DFT results

1. corundum-type V₂O₃: r2SCAN0 (remark: in its own antiferromagnetic order) magnetic moment 0.00 μB per formula unit
2. TlP₆Br [Pc]: LDA magnetic moment 0.00 μB per formula unit
3. Sc₃PdCu₈ [R3̄m]: r²SCAN magnetic moment 0.00 μB per formula unit
4. CaCo₂O₄ [I4₁/a]: r2SCAN+U magnetic moment 0.00 μB per formula unit
5. KAgF4 [I4/mcm]: r2SCAN+rVV10 magnetic moment 0.00 μB per formula unit
6. SrAl12O19 [P63/mmc]: r²SCAN magnetic moment 0.00 μB per formula unit
7. rocksalt VN: HSEsol (remark: in its own antiferromagnetic order) magnetic moment 0.00 μB per formula unit
8. Co₄GeSi₃ [Pm]: PBEsol (remark: another spin order may be lower) magnetic moment 0.54 μB per formula unit
9. PdGa₂O₃ [P3]: r²SCAN (remark: the magnetic order is undecided) magnetic moment 0.41 μB per formula unit
10. Li₆Ca₂SnS₆ [R3̄]: r²SCAN magnetic moment 0.00 μB per formula unit
11. LuOCl [Pmmn]: r²SCAN magnetic moment 0.00 μB per formula unit
12. TaPtCu [Pnma]: r²SCAN (remark: the magnetic order is undecided) magnetic moment 0.8 μB per formula unit